DFT results

c-boron arsenide / GFN1-xTB (tight binding) / cell volume V 104.5 Å³ / number of atoms in the cell 8
Hf3ZrO8 (I-42m, No. 121) / DFT (PBE) / unit cell volume 268.2 Å³ / number of formula units Z 2
CaUF6 (P21/m, No. 11) / r2SCAN meta-GGA / unit cell volume (16 atoms) 205.8 Å³ / volume per atom 12.86 Å³
calcium magnesium silicide (Pnma, No. 62) / r2SCAN meta-GGA / unit cell volume 272.4 Å³ / number of atoms in the cell 12
Al3PAsSb (Imm2) / r2SCAN+rVV10 / cell volume (12 atoms) 286.7 Å³
Ir2ZnB2 (I4/mmm, No. 139) / SevenNet-l3i5 (machine-learned potential) (remark: doubtful: it relaxed to a cell whose proportions differ from the given one's by over 8%) / volume of the unit cell 117.7 Å³ / number of formula units Z 2
FrMo3O8 (P-3m1) / r2SCAN meta-GGA / unit cell volume (12 atoms) 242.6 Å³
Ba2PbV6O18 (C222, No. 21) / MACE-MPA-0 (machine-learned potential) / unit cell volume 880.9 Å³ / number of atoms in the cell 54
NdHI2 (P63/mmc) / r2SCAN+D3(BJ) / unit cell volume (8 atoms) 227.5 Å³ / volume per atom 28.43 Å³
Ni9InSi2 (P4/mmm, No. 123) / r2SCAN meta-GGA / conventional cell volume (12 atoms) 133.7 Å³
Ce6VO12 (R-3, No. 148) / r2SCAN meta-GGA / cell volume V (hexagonal axes) 829.4 Å³ / number of formula units Z 3
Ru2NiSn (P4/mmm, No. 123) / DFT (PBEsol) / volume of the conventional unit cell 56.50 Å³ / number of formula units Z 1 / volume per atom 14.12 Å³
Ta6MoN7 (P31, No. 144) / r2SCAN meta-GGA / unit-cell volume 448.1 Å³ / number of atoms in the cell 42
Na3Li3Zn2NiO6 (P31m, No. 157) / r2SCAN meta-GGA / unit-cell volume (15 atoms) 160.0 Å³
CI4 (I-42m) / DFT-LDA (remark: doubtful: it relaxed to a cell whose proportions differ from the given one's by over 8%) / cell volume V (Z = 2) 324.1 Å³ / volume per atom 32.41 Å³
MgAu2Sn (Fm-3m, No. 225) / DFT (PBEsol) / unit-cell volume (Z = 4) 304.7 Å³
boron phosphide (P42/mnm, No. 136) / DFT-LDA / conventional cell volume 95.56 Å³ / number of atoms in the cell 8
Ga3AlAs3Sb (R3m) / DFT-LDA / cell volume V (hexagonal axes) 567.4 Å³ / number of atoms in the cell 24
TaMnRuAl (F-43m, No. 216) / r2SCAN meta-GGA / cell volume V 225.0 Å³ / number of formula units Z 4 / volume per atom 14.06 Å³
Nb2Ni3Si4 (P-3m1, No. 164) / OFR2 / cell volume V 128.0 Å³ / number of formula units Z 1
HfSi2GeO8 (Cmm2, No. 35) / r2SCAN-L / unit cell volume 224.8 Å³ / number of formula units Z 2 / volume per atom 9.365 Å³
LiMgAgTe2 (I-4m2, No. 119) / DFT-LDA / conventional cell volume (10 atoms) 262.9 Å³
rock-salt barium oxide (Fm-3m, No. 225) / r2SCAN meta-GGA / unit-cell volume 170.4 Å³ / number of atoms in the cell 8
Ta4CN2 (I4/mmm, No. 139) / PET-MAD-S 1.6 (machine-learned potential) / unit-cell volume 168.2 Å³ / number of formula units Z 2
thorium germanate (I41/a, No. 88) / MACE-MPA-0+D3(BJ) (machine-learned potential) / conventional cell volume 305.3 Å³ / number of atoms in the cell 24
KScIr4P4 (P4/mmm, No. 123) / r2SCAN meta-GGA / unit cell volume 175.1 Å³ / number of formula units Z 1
Pb16Zn4Ti4Nb7AsO48 (Cm, No. 8) / r2SCAN meta-GGA / volume of the unit cell 2171 Å³ / number of atoms in the cell 160
InGaAsSb (P3m1, No. 156) / PET-OMat-S (machine-learned potential) / unit cell volume 120.8 Å³ / number of formula units Z 1 / volume per atom 30.20 Å³
CsAs3O6 (P1, No. 1) / HSE06 hybrid DFT / conventional cell volume (20 atoms) 524.6 Å³
SmInTe2 (R-3m, No. 166) / PET-OMat-S (machine-learned potential) / unit cell volume (hexagonal axes) 424.6 Å³ / number of formula units Z 3
GeBi2In2S7 (P-3m1, No. 164) / DFT-LDA / conventional cell volume 265.9 Å³ / number of atoms in the cell 12
NbHf2SiC4 (P3m1, No. 156) / MACE-MPA-0 (machine-learned potential) / volume of the unit cell (8 atoms) 114.9 Å³